- sodium metavanadate in Cm: r2SCAN formation energy -2.4 eV/atom; vs observed: NaVO3 (C2/c): formation enthalpy = -2.3767 eV/atom (298 K)
- BiAuOS in Cmme: r2SCAN+rVV10 density 10.40 g/cm³, energy above competing phases 33 meV/atom, cohesive energy 3.79 eV/atom, states at Fermi level 0.02 per eV per atom
- Hf$_3$Te$_2$S$_4$ in P$\bar{3}$m1: rev-vdW-DF2 net magnetic moment 0.0 μB/atom
- ordered Mg$_{0.5}$Zn$_{0.5}$O in P$\bar{6}$m2, -1% biaxial strain in the (0001) plane: optB88-vdW calculated band gap 1.4 eV; vs observed: Mg0.5Zn0.5O (alloy): band gap = 4.5 eV (film)
- FeOsO4 in P-421m: r2SCAN+U formation energy -1.4 eV/atom
- Li3SbS4 in Pmn21: r2SCAN+rVV10 formation energy -1.0 eV/atom
- RuCu$_2$Al in F$\bar{4}$3m, on the lattice of NiCu2Al: LDA (remark: doubtful) density of states within about 0.2 eV of the Fermi level 0.322 states/eV per atom
- LiCa$_2$Si$_2$ in P4/mbm: r2SCAN with the coupling to phonons Sommerfeld coefficient γ in r2SCAN 3.67 mJ/(mol K²)
- Ca2Fe3O8 in C2, temperature: 800: PET-OMat, by classical dynamics at 300 K linear thermal expansion at 300 K in dynamics under a universal potential 13.3 10⁻⁶/K
- CsCd$_2$ScTe$_4$ in P3m1: HSE06 calculated least direct gap 2.05 eV
- Cs$_3$Sn$_2$Cl$_7$ in Fmm2: r2SCAN+rVV10 volume 36 Å³/atom
- tetragonal BaNi2As2 in I4/mmm: PBE density 6.60 g/cm³, energy above competing phases -14 meV/atom, cohesive energy 4.14 eV/atom, states at Fermi level 0.76 per eV per atom